1. tin selenide [Cmc2<sub>1</sub>]: r²SCAN+rVV10 crystal density 6.04 g cm⁻³, E<sub>hull</sub> (compound itself excluded from the hull) 8 meV per atom, cohesive energy E<sub>c</sub> 3.55 eV atom⁻¹ [experiment: SnSe (Pnma): cohesive energy 619 kJ/mol (heats of formation); SnSe (orthorhombic, Pnma): density 6.18 g/cm³]
2. Pd<sub>3</sub>Tl [Pm-3m]: r²SCAN crystal density 13.12 g cm⁻³, cohesive energy E<sub>c</sub> 3.81 eV atom⁻¹, DOS at E<sub>F</sub> 0.86 per eV per atom
3. Cs3KBeSe3 [P31c]: r²SCAN+rVV10 crystal density 3.96 g cm⁻³, cohesive energy E<sub>c</sub> 3.17 eV atom⁻¹
4. Ti<sub>9</sub>Sn<sub>2</sub>B<sub>4</sub>S<sub>5</sub> [P3m1], spin polarization neglected: GGA-PBE crystal density 5.23 g cm⁻³, cohesive energy E<sub>c</sub> 5.82 eV atom⁻¹, DOS at E<sub>F</sub> 0.30 per eV per atom
5. CaPdPb [P-62m]: r²SCAN crystal density 8.43 g cm⁻³, E<sub>hull</sub> (compound itself excluded from the hull) 6 meV per atom, cohesive energy E<sub>c</sub> 3.69 eV atom⁻¹, DOS at E<sub>F</sub> 0.48 per eV per atom
6. K<sub>2</sub>MoSe<sub>4</sub> [Pnma]: r²SCAN+rVV10 crystal density 3.82 g cm⁻³, E<sub>hull</sub> (compound itself excluded from the hull) 8 meV per atom, cohesive energy E<sub>c</sub> 3.61 eV atom⁻¹
7. SrAu<sub>2</sub>Si<sub>2</sub> [I4/mmm]: GGA-PBEsol crystal density 9.21 g cm⁻³, DOS at E<sub>F</sub> 0.31 per eV per atom
8. BaGaSn<sub>4</sub> [P3m1]: r²SCAN crystal density 6.494 g cm⁻³, mean nearest-neighbour distance 3.069 Å, a 5.263 Å, c lattice constant 7.269 Å, Sn–neighbour distance averaged over the 4 closest atoms 3.088 Å, Ga–neighbour distance averaged over the 4 closest atoms 2.984 Å
9. cesium auride [Pm-3m], -1.2% equibiaxial strain in (110): GGA-PBEsol crystal density 7.794 g cm⁻³, mean nearest-neighbour distance 3.550 Å, shortest Au nearest-neighbour distance 3.550 Å, longest Au–X distance (X = first-shell neighbor) 3.598 Å, out-of-plane strain normal to (110) 0.753 % [experiment: unstrained CsAu (CsCl type, Pm-3m): density 7.065 g/cm³]
10. C38-type manganese aluminum germanide: DFT-LDA crystal density 6.12 g cm⁻³, DOS at E<sub>F</sub> 0.77 per eV per atom [experiment: density 5.65 g/cm³ (tetragonal)]
11. NaBeP [P6<sub>3</sub>/mmc]: r²SCAN crystal density 2.04 g cm⁻³, E<sub>hull</sub> (compound itself excluded from the hull) -111 meV per atom, cohesive energy E<sub>c</sub> 3.34 eV atom⁻¹
12. Cs<sub>2</sub>AuCl<sub>6</sub> [Cmmm]: rev-vdW-DF2 crystal density 3.86 g cm⁻³, E<sub>hull</sub> (compound itself excluded from the hull) 49 meV per atom, DOS at E<sub>F</sub> 0.06 per eV per atom
13. Na<sub>3</sub>LuF<sub>6</sub> [P2<sub>1</sub>/c]: r²SCAN crystal density 4.78 g cm⁻³, E<sub>hull</sub> (compound itself excluded from the hull) 46 meV per atom, cohesive energy E<sub>c</sub> 4.79 eV atom⁻¹
14. silver metavanadate [I4<sub>1</sub>]: r²SCAN+U crystal density 5.63 g cm⁻³, E<sub>hull</sub> (compound itself excluded from the hull) 128 meV per atom [experiment: AgVO3 (orthorhombic): density 5200 kg/m³]
15. HfNi<sub>2</sub>ZnSb<sub>2</sub> [R3m]: r²SCAN crystal density 9.28 g cm⁻³, E<sub>hull</sub> (compound itself excluded from the hull) 20 meV per atom, cohesive energy E<sub>c</sub> 4.18 eV atom⁻¹, DOS at E<sub>F</sub> 0.16 per eV per atom
16. Fe3(HPO4)2(OH)5·H2O [P1]: r²SCAN+U+rVV10 crystal density 2.98 g cm⁻³
17. NdScTe<sub>3</sub> [C2/c]: r²SCAN crystal density 5.42 g cm⁻³, E<sub>hull</sub> (compound itself excluded from the hull) 75 meV per atom
18. K<sub>2</sub>Cu<sub>2</sub>IrO<sub>6</sub> [C2/m]: r²SCAN crystal density 5.40 g cm⁻³, E<sub>hull</sub> (compound itself excluded from the hull) 64 meV per atom, cohesive energy E<sub>c</sub> 4.11 eV atom⁻¹
19. Ba<sub>2</sub>BiNbO<sub>6</sub> [Fm-3m]: r²SCAN crystal density 7.00 g cm⁻³, E<sub>hull</sub> (compound itself excluded from the hull) 37 meV per atom, cohesive energy E<sub>c</sub> 5.64 eV atom⁻¹
20. LiPb<sub>2</sub>TaO<sub>5</sub> [P4mm]: vdW-DF-cx crystal density 8.54 g cm⁻³, E<sub>hull</sub> (compound itself excluded from the hull) 69 meV per atom
21. NaBaTeCl [P4/nmm]: vdW-DF-cx crystal density 4.23 g cm⁻³, E<sub>hull</sub> (compound itself excluded from the hull) 86 meV per atom
22. bismuth oxysulfide [Pnnm]: r²SCAN+rVV10 crystal density 9.09 g cm⁻³, E<sub>hull</sub> (compound itself excluded from the hull) -45 meV per atom, cohesive energy E<sub>c</sub> 3.89 eV atom⁻¹
23. BaCuHSe [P4/nmm]: r²SCAN+rVV10 crystal density 5.85 g cm⁻³, E<sub>hull</sub> (compound itself excluded from the hull) 259 meV per atom, cohesive energy E<sub>c</sub> 3.79 eV atom⁻¹
24. GdTaWB<sub>6</sub> [P6mm]: GGA-PBE crystal density 10.94 g cm⁻³, E<sub>hull</sub> (compound itself excluded from the hull) 96 meV per atom, cohesive energy E<sub>c</sub> 6.92 eV atom⁻¹, DOS at E<sub>F</sub> 0.30 per eV per atom